Computed values

Al$_{6}$Zr$_{2}$Y (space group P6/mmm, no. 191) / HISS / cell volume: 167.6 Å³ / number of formula units Z: 1
Bi$_{2}$Sb$_{2}$SeTe$_{5}$ (space group Cm, no. 8) / GGA-PBEsol / cell volume: 637.3 Å³ / number of formula units Z: 2